First-principles data

[HSE06] tetragonal Mo2IrRh [P4/mmm], +2.4% biaxial strain in the (001) plane, other dimensions held (remark: doubtful: differences from other cells or methods may come from unequal k-meshes, smearings or other settings): lowest optical phonon at the zone centre (negative if imaginary) = 109.3 cm⁻¹